* CoRuSi2 (space group P4/mmm): DFT-r2SCAN conventional cell volume 46.16 Å³, number of atoms in the cell 4
* TaRu3 (space group P63/mmc): HISS conventional cell volume (8 atoms) 113.5 Å³
* Li<sub>3</sub>La (space group P4/mmm): SCAN conventional cell volume 110.2 Å³, number of atoms in the cell 4, volume per atom 27.54 Å³
* GeSi<sub>5</sub> (space group Imm2): DFT-PBEsol conventional cell volume 245.4 Å³, number of atoms in the cell 12, volume per atom 20.45 Å³
* CuAgAl2Te4 (space group Ama2): PET-MAD-S 1.6 (machine-learned potential) conventional cell volume 937.2 Å³, number of atoms in the cell 32
* ZrTaC<sub>2</sub> (space group R-3m): DFT-r2SCAN conventional cell volume (hexagonal axes) 143.8 Å³, number of formula units Z 3, volume per atom 11.98 Å³
* Hf<sub>2</sub>CS MAX phase: DFT-r2SCAN conventional cell volume 118.8 Å³, number of formula units Z 2, volume per atom 14.85 Å³
* Gd<sub>2</sub>MnFe<sub>2</sub> (space group Immm): PET-OMat-S (machine-learned potential) conventional cell volume 185.6 Å³, number of atoms in the cell 10, volume per atom 18.56 Å³
* In3P2Sb (space group Imm2): MACE-MPA-0 (machine-learned potential) conventional cell volume (Z = 2) 351.1 Å³
* Sc2ZnSb4 (space group P-4m2): DFT-PBEsol conventional cell volume (Z = 1) 163.5 Å³, volume per atom 23.35 Å³
* Cu<sub>4</sub>ClI<sub>3</sub> (space group Cm): GFN1-xTB (tight binding) conventional cell volume 439.5 Å³, number of formula units Z 2
* Cu<sub>6</sub>S<sub>5</sub>Se (space group R3m): PET-OMAD-S (machine-learned potential) conventional cell volume (hexagonal axes) 621.9 Å³, number of formula units Z 3